Within WC, hexagonal MoN2 in P63/mmc, hexagonal (under 5 GPa pressure) is found to have a calculated bandgap of 1.05 eV.
orthorhombic Sr2PdZnGa2 in Ibam, orthorhombic was studied in r2SCAN meta-GGA, where its absolute value of eQV_zz/h at the palladium nucleus equals 51.9 MHz, its maximum palladium nuclear quadrupole resonance (NQR) frequency equals 14.5 MHz, its electric field gradient Vzz at Zn equals -0.88 ×10²¹ V/m², its quadrupole asymmetry parameter for zinc equals 0.36, its absolute value of eQV_zz/h at the zinc nucleus equals 2.60 MHz and its maximum zinc nuclear quadrupole resonance (NQR) frequency equals 0.763 MHz.
LaYCuAg in F-43m was studied in r2SCAN meta-GGA, where its real part of the dielectric function at 633 nm equals -5.1 and its imaginary permittivity ε″ at 633 nm equals 8.6.
hexagonal Cr4ZnGaC2 in P-6m2, hexagonal was studied in r2SCAN meta-GGA, where its Ga 4p orbital occupancy per atom equals 2.2, its Ga 4p-band center vs. EF (occupied states) equals -3.45 eV, its C 2p orbital occupancy per atom equals 3.3 and its C 2p-band center vs. EF (occupied states) equals -4.58 eV.
SrCu3Ag2 in P6/mmm was studied in r2SCAN meta-GGA, where its Fermi-level density of states equals 0.39 per eV per atom.
Within r2SCAN meta-GGA, cubic RhF3 in Fd-3m, cubic is found to have a highest longitudinal-optic (LO) polar mode frequency of 616 cm^-1.
CuAg2O in C2/m was studied in MACE-MPA-0 (machine-learned potential), where its bulk modulus K equals 94 GPa.
Within r2SCAN+U, rhombohedral Ce3UO8 in R-3m, rhombohedral is found to have a Fermi-level density of states of 0.44 per eV per atom.
Within r2SCAN meta-GGA, trigonal CrMnSb2 in P-3m1, trigonal is found to have a μ0M of 0.95 T and a spin polarization P at the Fermi energy of 64 %.
Within r2SCAN meta-GGA, orthorhombic KMoO2(PO4) in Fddd, orthorhombic is found to have a mh* (∥ c) of 5.6 m₀, a hole eff. mass (a direction) of 7.8 m₀ and a b-axis hole mass mh,b of 10 m₀.
Within r2SCAN meta-GGA, monoclinic Sr2AcNbO6 in P21/c, monoclinic is found to have an Ac 6d orbital occupancy per atom of 1.2, a VBM-referenced center of mass of the occupied Ac 6d partial DOS of -2.20 eV, an Ac 5f orbital occupancy per atom of 0.5, a VBM-referenced center of mass of the occupied Ac 5f partial DOS of -1.57 eV, a Nb 4d orbital occupancy per atom of 2.5 and a VBM-referenced center of mass of the occupied Nb 4d partial DOS of -3.15 eV.
monoclinic KCu2IBr2 in P21/m, monoclinic was studied in r2SCAN+rVV10, where its energy above the ground-state hull equals 12 meV atom⁻¹, its crystal binding energy relative to isolated atoms equals 3.10 eV atom⁻¹, its mass per unit volume equals 4.61 g/cm3 and its E_form (SOC) equals -0.824 eV atom⁻¹.